First-principles data

[r²SCAN] monoclinic In24BiAs7O56 (No. 5): total spin moment = 0.00 μB per formula unit
[r²SCAN+rVV10] trigonal V5O4F2 (No. 164) (remark: the magnetic order is undecided): magnetic moment = 0.00 μB per formula unit
[r²SCAN] tetragonal Co2Pt5Ni (No. 139) (remark: another spin order may be lower): total magnetic moment = 6.83 μB/formula unit
[r²SCAN] hexagonal Ba2C12HF (No. 187): net moment = 0.00 μB/formula unit
[r²SCAN] rhombohedral Mn2NaO3 (No. 166) (remark: another spin order may be lower): total spin moment = 7.78 μB/formula unit
[GGA-PBE] monoclinic Cr3Se4 (C2/m): total magnetic moment = 9.99 μB/formula unit
[r²SCAN] Ag2IrWO6 (P-1) (remark: the magnetic order is undecided): total spin moment = 0.1 μB per formula unit
[GGA-PBEsol] orthorhombic EuH2 (No. 62): magnetic moment = 7.00 μB/formula unit